Computed values

tetragonal CaN2 (calcium diazenide) (I4/mmm, no. 139)
functional: DFT-PBEsol
entropy at 298.15 K: 63.27 J/(mol K)

hexagonal Al2RuTi (P-6m2, no. 187)
functional: DFT-PBEsol
entropy at 298.15 K: 103.08 J/(mol K)